Calculated properties

crystal  symmetry  theory  result
orthorhombic Al₂Nb  Pmmn, no. 59  PBEsol  volume of the unit cell 100.4 Å³; number of formula units Z 2
triclinic Nb₃Ta₅O₁₂  P1, no. 1  HSE06  volume of the unit cell (20 atoms) 271.1 Å³
hexagonal NbRbS₂  P6₃/mmc, no. 194  r2SCAN  volume of the unit cell (Z = 2) 170.0 Å³
tetragonal WLi₄O₅  I4/m, no. 87  HSE06  volume of the unit cell (20 atoms) 176.6 Å³
tetragonal Cs₂SeI₄  I4/mmm, no. 139  SevenNet-0 (machine-learned potential)  volume of the unit cell 766.1 Å³; number of atoms in the cell 14
monoclinic Al₄InPAs₄  Cm, no. 8  r2SCAN  volume of the unit cell 467.4 Å³; number of atoms in the cell 20
rhombohedral Ru₃CoSi₈  R3̄m, no. 166  PET-OMat-S (machine-learned potential)  volume of the unit cell (hexagonal axes) 527.4 Å³; number of atoms in the cell 36
NbMnZn  P-62m  r2SCAN  volume of the unit cell (Z = 3) 139.0 Å³
TaNbSi2C4  P3m1  PBEsol  volume of the unit cell 97.19 Å³; number of formula units Z 1
α-quartz GeO₂  P3₂21, no. 154  MACE-MPA-0 (machine-learned potential)  volume of the unit cell (Z = 3) 129.3 Å³
Ag3TeF  R3  r2SCAN  volume of the unit cell (hexagonal axes, 15 atoms) 322.3 Å³; volume per atom 21.48 Å³
monoclinic HfSeS  P2₁/m, no. 11  r2SCAN+rVV10  volume of the unit cell 143.8 Å³; number of formula units Z 2
Al4C2Si  R3m  PBE  volume of the unit cell (hexagonal axes) 295.9 Å³; number of atoms in the cell 21; volume per atom 14.09 Å³
bcc Co  -  PBEsol  volume of the unit cell 21.18 Å³; number of atoms in the cell 2
rhombohedral YHI  R3̄m, no. 166  r2SCAN+rVV10  volume of the unit cell (hexagonal axes) 419.0 Å³; number of formula units Z 6
tetragonal Al₃Ni₂Ti  P4/mmm, no. 123  PET-OMat-S (machine-learned potential)  volume of the unit cell 80.23 Å³; number of formula units Z 1; volume per atom 13.37 Å³
InNbO4  Cmcm  r2SCAN  volume of the unit cell 354.5 Å³; number of formula units Z 4; volume per atom 14.77 Å³
orthorhombic ZnCuBS₃  C222, no. 21  r2SCAN  volume of the unit cell 379.9 Å³; number of atoms in the cell 24; volume per atom 15.83 Å³
monoclinic Al₆BeO₁₀  P2₁/c, no. 14  PBEsol  volume of the unit cell 1186 Å³; number of atoms in the cell 136
rhombohedral Ga₄In₃P₇  R3m, no. 160  GFN1-xTB (tight binding)  volume of the unit cell (hexagonal axes, Z = 3) 1000 Å³
Zr2V3Ir  R-3m  BEEF-vdW  volume of the unit cell (hexagonal axes) 300.5 Å³; number of atoms in the cell 18
monoclinic Pt₂SnZrS₈  C2/m, no. 12  PET-OMat-S (machine-learned potential)  volume of the unit cell (Z = 2) 534.7 Å³
SrLi2SiTe4  I222  r2SCAN  volume of the unit cell (Z = 2) 484.7 Å³
CsKAg2O4  C2  MS2  volume of the unit cell 365.8 Å³; number of formula units Z 2